DFT results

At the DFT-HSE06 level, TiVMo2O6 (No. 146) (biaxial ε∥ = +1.2%, (0001) plane) (remark: doubtful) shows a largest spin moment on one atom of 2.278 μB. At the TM level, CuCoP2O7 (No. 5) (pressure: 8 GPa) shows a largest spin moment on one atom of 2.763 μB. At the MS-B86bl level, VH4O2Cl2 (No. 12) (remark: not the ground state; doubtful: it relaxed to a cell whose proportions differ from the given one's by over 8%) shows a largest spin moment on one atom of 2.681 μB. According to optB88-vdW, a neutral missing Ga atom (site 1 of 3) in Ga3Al3P4As2 (No. 156) (periodic cell with 48 atoms) has a largest spin moment on one atom of 0.446 μB. According to PBEsol+SOC, Ag2ReF6 (No. 164) has a largest spin moment on one atom of 2.318 μB and a largest orbital moment on one atom, in size of 0.176 μB. According to DFT-HSE06, BaMnSb2O8 (No. 12) has a largest spin moment on one atom of 2.932 μB. According to DFT-r2SCAN, BaCrSeO6 (No. 5) has a largest spin moment on one atom of 2.000 μB. According to HSEsol, BaMo2F8 (No. 71) (remark: not the ground state) has a largest spin moment on one atom of 1.923 μB.